Computed values

zinc zirconium nitride (ZnZrN) (P3m1, trigonal) by DFT-r2SCAN => ΔH$_f$ -1.01 eV atom⁻¹
zirconium niobium carbide (ZrNbC) (P3m1, trigonal), 1 + 1 superlattice by DFT-HSE06 (remark: doubtful: it includes the strain energy of another functional's geometry) => ΔH$_f$ -0.64 eV atom⁻¹